First-principles data

formula & symmetry & method & ε$_∞$ & refractive index (RI) & double refraction & below-gap reflectance & clamped-ion polarisability [Å³ per formula unit] \\
\hline
Al$_2$Se$_3$ & Cc, no. 9 & HSE06 hybrid DFT & 5.28 & 2.30 & 0.058 & 0.155 & 17.8 \\